Computed values

BaGa2Sb2 in Pnma, (100) surface, ending in Ga over Ba; r2SCAN+rVV10; Δz of surface Ga (positive away from the slab center): -0.41 angstrom
Ta3Nb2Au2 in P-1; DFT (r2SCAN); Nb-site V_zz: 2.90 ×10²¹ V/m²; asymmetry parameter η of the Nb EFG tensor: 0.79; Nb NQCC (absolute value): 22.4 MHz; maximum niobium nuclear quadrupole resonance (NQR) frequency: 3.55 MHz
Rb2Cu2STe in Amm2; DFT-LDA; atomic volume: 31.3 Å³ per atom
AlPd2Ca in #166; DFT (r2SCAN); atomic volume: 19.9 Å³ per atom
BiSbO4 in #88; r2SCAN+D3(BJ); lowest zone-center optical phonon frequency (negative if imaginary): 66.54 cm-1; mean high-frequency relative permittivity: 5.346; mean long-wavelength refractive index: 2.312; signed birefringence (n_ε − n_ω): -0.035
Cr7V6 in #166, zirconium at the vanadium position (Zr_V) (15-fold site), sublattice concentration 1/24; HISS; electronic DOS in a window of about ±0.4 eV centered on the Fermi energy: 0.510 states/eV per atom
Hf2SnV2Te10 in P-3m1; PBEsol+DMFT; largest paramagnetic-state d-shell local moment at long times: 2.527 Bohr magnetons; largest instantaneous d-shell magnetic moment: 2.949 Bohr magnetons
InZnZr3 in #11; DFT (r2SCAN); bulk elastic modulus: 105 GPa
InLa4Si in #11; DFT (r2SCAN); atomic volume: 31.6 Å³ per atom
CeBr2F in #160; r2SCAN+rVV10; n-type DOS effective mass: 21 m_0; N_c at 300 K: 2.4e+21 cm^-3; ΔE to next CB (same spin): 0.02 eV; energy of the opposite-spin conduction band minimum above the CBM: 0.87 eV; effective hole mass for density of states calculations: 20 m_0; valence-band effective DOS at 300 K: 2.3e+21 cm^-3
Zr2PdSb3 in P-4m2; DFT (r2SCAN) (remark: metallic, and in good metals electrons carry most of the heat); Wiedemann–Franz estimate of κ_e at T = 300 K: 19 W/(m K); bulk-to-shear modulus ratio: 2.78; compressional wave velocity: 4.42 km/s; transverse sound velocity: 2.18 km/s; Debye-averaged speed of sound: 2.45 km/s; Debye temperature: 258 K; minimum phonon thermal conductivity: 0.61 W/(m K)
PtS2 in #166, p-type conduction; HSE06 + SOC; Seebeck coefficient (1e+18 cm⁻³ doping, 900 K): 790 μV/K; Seebeck coefficient (1e+19 cm⁻³ doping, 900 K): 592 μV/K; Seebeck coefficient (1e+20 cm⁻³ doping, 900 K): 393 μV/K; Seebeck coefficient (1e+21 cm⁻³ doping, 900 K): 196 μV/K